Simulation summary

Calculations on orthorhombic MgBeB8 (Pmn2_1, no. 31) with r2SCAN meta-GGA yield a cell volume of 176.8 Å³ and a number of formula units Z of 2. With rMS-RPBEl, we obtain for orthorhombic Sc2Pt4ZnCd (Cmmm, no. 65) a cell volume (16 atoms) of 261.4 Å³ and a volume per atom of 16.34 Å³.